Computed values

AM05 run on In2GaAlAs4 (P-42m) finished: unit cell volume (8 atoms) = 207.8 Å³
r²SCAN run on Pu2RhCu3 (R-3m) finished: unit cell volume (hexagonal axes) = 300.1 Å³, number of atoms in the cell = 18
MACE-MPA-0 (machine-learned potential) run on CaZnAsI (Pmm2) finished: unit cell volume = 139.4 Å³, number of formula units Z = 1, volume per atom = 34.86 Å³
rigid-ion Morse (force field) run on SnGe3O8 (Immm) finished: unit cell volume (24 atoms) = 240.9 Å³
vdW-DF3-opt2 run on wolframite indium niobate finished: unit cell volume (Z = 2) = 146.3 Å³
LDA run on In2AlAsSb2 (P3m1) finished: unit cell volume = 179.6 Å³, number of formula units Z = 1
r²SCAN run on MoTc2Si (Fm-3m) finished: unit cell volume (Z = 4) = 222.6 Å³, volume per atom = 13.91 Å³
r2SCAN+rVV10 run on MgPdTe (F-43m) finished: unit cell volume (Z = 4) = 254.4 Å³